DFT results

According to PET-OMat-S (machine-learned potential), Ge3 S2 Se2 Sn1 in Cm, No. 8 has a volume of the conventional unit cell of 378.5 Å³ and a number of atoms in the cell of 16.
According to revPBE, wurtzite-derived Zn2PN3 has a cell volume of 262.8 Å³ and a number of atoms in the cell of 24.
At the r²SCAN level, monoclinic Sm2SiO4Te shows a volume of the conventional unit cell (32 atoms) of 536.0 Å³ and a volume per atom of 16.75 Å³.
At the r²SCAN level, K2 Mg2 O7 Si2 in P-31m, No. 162 shows a volume of the conventional unit cell (13 atoms) of 146.8 Å³.
At the r²SCAN+rVV10 level, Pa3TiSb5 in P63/mcm shows a unit cell volume of 448.2 Å³ and a number of atoms in the cell of 18.
At the GGA-PBEsol level, Ga1 Li3 O3 in R32, No. 155 shows a unit-cell volume (hexagonal axes) of 283.8 Å³ and a number of atoms in the cell of 21.
At the r²SCAN level, Ga5 Ni1 Si1 Sr2 in Pmma, No. 51 shows a volume of the conventional unit cell (72 atoms) of 1488 Å³.
According to SCAN+rVV10, S4 Se4 Sn3 Ti1 in P3m1, No. 156 has a volume of the unit cell (12 atoms) of 288.8 Å³.
According to r²SCAN, SrMnGa3 in Pm-3m has a volume of the unit cell of 105.8 Å³ and a number of atoms in the cell of 5.
At the optB86b-vdW level, Se4 Sn3 Sr1 in R-3m, No. 166 shows a conventional cell volume (hexagonal axes, 24 atoms) of 678.2 Å³.
According to HSE06+D3, C12H10Cl2CdN2O4 in P-1 has a unit cell volume (Z = 1) of 343.9 Å³ and a volume per atom of 11.09 Å³.
According to GGA-PBEsol, F4 La2 S2 Sr1 in I4/mmm, No. 139 has a unit-cell volume of 316.0 Å³ and a number of formula units Z of 2.
According to PBE+U, Sr2GdBiO6 in P21/c has a cell volume V of 313.2 Å³ and a number of atoms in the cell of 20.
According to vdW-DF, Au1 Cu1 Mg1 Sc1 in F-43m, No. 216 has a volume of the unit cell (16 atoms) of 290.0 Å³.
According to r²SCAN, Ba1 K1 O6 Sc2 in P4/mmm, No. 123 has a unit cell volume of 144.8 Å³ and a number of atoms in the cell of 10.
According to SevenNet-0 (machine-learned potential), Cr2 Tl1 in I4/mmm, No. 139 has a unit-cell volume of 97.22 Å³, a number of atoms in the cell of 6 and a volume per atom of 16.20 Å³.
At the r²SCAN level, Cu3 Mg2 Sc1 in P4/mmm, No. 123 shows a volume of the conventional unit cell of 95.22 Å³ and a number of formula units Z of 1.
At the r²SCAN level, Li10 O9 Zn4 in P42/nmc, No. 137 shows a unit cell volume of 432.1 Å³ and a number of atoms in the cell of 46.
At the PET-MAD-S 1.6 (machine-learned potential) level, Ba1 Pd1 Sn2 in Pnma, No. 62 shows a cell volume V (16 atoms) of 432.4 Å³.
At the r²SCAN level, Mn5Co6Ga in Cmmm shows a unit cell volume of 274.3 Å³, a number of atoms in the cell of 24 and a volume per atom of 11.43 Å³.
At the r²SCAN level, F5 Li1 Sn1 in C2/c, No. 15 shows a unit cell volume of 397.9 Å³ and a number of formula units Z of 4.
According to r²SCAN, C4 Mo1 Ti2 W1 in R3m, No. 160 has a cell volume V (hexagonal axes) of 245.4 Å³ and a number of formula units Z of 3.
According to r²SCAN, As7 K3 in R3, No. 146 has a cell volume V (hexagonal axes) of 1075 Å³, a number of atoms in the cell of 30 and a volume per atom of 35.83 Å³.
According to r²SCAN, Hf2Mo2C3 in C2/m has a volume of the conventional unit cell (Z = 2) of 178.1 Å³.
At the PBEsol+D3(BJ) level, stannite-type CuZn2GaSe4 shows a unit cell volume of 341.7 Å³ and a number of atoms in the cell of 16.
According to GGA-PBE, Mo1 Ru2 Ti1 in P4/mmm, No. 123 has a volume of the conventional unit cell (Z = 1) of 58.81 Å³.
At the HSE level, Ag5 Eu1 in F-43m, No. 216 shows a conventional cell volume of 510.3 Å³ and a number of atoms in the cell of 24.
According to r²SCAN+rVV10, RePt2 in P-3m1 has a conventional cell volume of 44.52 Å³ and a number of formula units Z of 1.
At the r²SCAN+rVV10 level, Cu2TeBr in P4mm shows a conventional cell volume of 91.48 Å³ and a number of atoms in the cell of 4.
At the PET-OMat-S (machine-learned potential) level, CoPt3 in Pm-3m shows a volume of the conventional unit cell of 58.52 Å³ and a number of formula units Z of 1.
According to GGA-PBEsol, Pd3 Ti2 in Cmcm, No. 63 has a unit cell volume of 301.8 Å³, a number of atoms in the cell of 20 and a volume per atom of 15.09 Å³.
According to revTPSS, Cu3 S4 Sb1 in P-43m, No. 215 has a volume of the unit cell of 158.5 Å³ and a number of formula units Z of 1.